First-principles data

We ran r2SCAN+rVV10 on PtO2(O2) (C2/m) and found that its mean on-site interatomic force constant (IFC) for Pt is 691 N/m and its mean on-site interatomic force constant (IFC) for O is 344 N/m.

When ScInO3 (P63/mmc) is calculated with r2SCAN, the mean on-site interatomic force constant (IFC) for Sc is 327 N/m, the mean on-site interatomic force constant (IFC) for In is 211 N/m and the mean on-site interatomic force constant (IFC) for O is 185 N/m.

We ran r2SCAN+rVV10 on AuSiF6 (P-1) and found that its mean on-site interatomic force constant (IFC) for Au is 216 N/m, its mean on-site interatomic force constant (IFC) for Si is 596 N/m and its mean on-site interatomic force constant (IFC) for F is 188 N/m.

When MnGa2O4 (manganese gallium oxide) (I-4) is calculated with r2SCAN+U, the mean on-site interatomic force constant (IFC) for Mn is 157 N/m, the mean on-site interatomic force constant (IFC) for Ga is 376 N/m and the mean on-site interatomic force constant (IFC) for O is 243 N/m.